Simulation summary

orthorhombic ScZrAl$_{2}$ (space group Cmmm) by r2SCAN → field gradient Vzz (Sc) -1.40 ×10²¹ V/m², field gradient's asymmetry (Sc) 0.14, quadrupole coupling size (Sc) 7.47 MHz, highest NQR line (Sc) 1.60 MHz, field gradient Vzz (Zr) -3.90 ×10²¹ V/m², field gradient's asymmetry (Zr) 0.12